Computed values

| crystal | space group | functional | result |
|---|---|---|---|
| LaPt3Zn2 | P6/mmm | WC | cell volume V 106.4 Å³; number of formula units Z 1 |
| wurtzite cadmium telluride | No. 186 | PET-OMat-S (machine-learned potential) | unit cell volume (Z = 2) 145.5 Å³; volume per atom 36.37 Å³ |
| Sn2ZnHg2Dy3 | No. 63 | r2SCAN | conventional cell volume (Z = 4) 769.9 Å³ |
| GaAgSeTe | No. 156 | PBEsol | volume of the unit cell 87.84 Å³; number of atoms in the cell 4 |
| KAg2AsO4 | I-42m | SevenNet-l3i5 (machine-learned potential) | unit cell volume (16 atoms) 259.6 Å³ |
| fluorite magnesium fluoride | No. 225 | PBE | cell volume V (12 atoms) 124.6 Å³ |
| YSc3Al3N7 | R3m | PET-OMAD-S (machine-learned potential) | unit cell volume (hexagonal axes) 434.6 Å³; number of atoms in the cell 42; volume per atom 10.35 Å³ |
| BiNaSe2 | No. 156 | r2SCAN | volume of the unit cell (4 atoms) 133.5 Å³ |
| rock-salt CaO | Fm-3m | r2SCAN | unit cell volume 110.2 Å³; number of formula units Z 4 |
| K2HgGeSe4 | I-42m | PBEsol | volume of the conventional unit cell 432.9 Å³; number of atoms in the cell 16 |
| WPaRb2O6 | No. 139 | r²SCAN+U | unit cell volume 296.6 Å³; number of atoms in the cell 20; volume per atom 14.83 Å³ |
| Ba4NaSb3O12 | No. 229 | LDA | unit cell volume (Z = 2) 548.8 Å³ |
| copper | - | r2SCAN | unit cell volume (4 atoms) 46.03 Å³ |
| GeScBiTe4 | No. 119 | vdW-DF3-opt1 | volume of the unit cell 435.0 Å³; number of formula units Z 2 |
| Ta2Ni | I4/mmm | PBEsol | cell volume V 91.14 Å³; number of atoms in the cell 6; volume per atom 15.19 Å³ |
| hafnium indium carbide | No. 160 | r2SCAN | conventional cell volume (hexagonal axes, Z = 3) 211.3 Å³ |